Simulation summary

Crystal	Space group	Functional	Distance to the convex hull [meV atom⁻¹]	Mass density [g/cm³]
MnP4O12	P21	r2SCAN+U	41	2.61